At the r2SCAN+rVV10 level, FrBiSe2 (R-3m, no. 166) shows a mean Bader charge (Fr) of 0.77 e, a mean Bader charge (Bi) of 1.19 e and a mean Bader charge (Se) of -0.98 e.

According to r2SCAN+rVV10, C15HF11N2O2 (Cmc21) has a mean Bader charge (C) of 0.81 e, a mean Bader charge (H) of 0.16 e, a mean Bader charge (O) of -1.18 e, a mean Bader charge (N) of -1.28 e and a mean Bader charge (F) of -0.66 e.

At the r2SCAN+U level, Ra2UF8 (C2/m) shows a mean Bader charge (Ra) of 1.77 e, a mean Bader charge (U) of 2.90 e and a mean Bader charge (F) of -0.81 e.

At the r2SCAN+rVV10 level, K3LuP2 (Ibam) shows a mean Bader charge (K) of 0.75 e, a mean Bader charge (Lu) of 1.67 e and a mean Bader charge (P) of -1.96 e.

According to r²SCAN, LaAu6In (Pmm2) has a mean Bader charge (La) of 1.77 e, a mean Bader charge (Au) of -0.45 e and a mean Bader charge (In) of 0.90 e.

At the r2SCAN+rVV10 level, W3Te2Se4 (P3m1) shows a mean Bader charge (W) of 1.02 e, a mean Bader charge (Te) of -0.33 e and a mean Bader charge (Se) of -0.60 e.

According to r²SCAN, YMgTl (P-62m, no. 189) has a mean Bader charge (Y) of 1.56 e, a mean Bader charge (Mg) of 1.37 e and a mean Bader charge (Tl) of -2.93 e.

At the r2SCAN+rVV10 level, Bi2TeI (R-3m) shows a mean Bader charge (Bi) of 0.46 e, a mean Bader charge (Te) of -0.46 e and a mean Bader charge (I) of -0.47 e.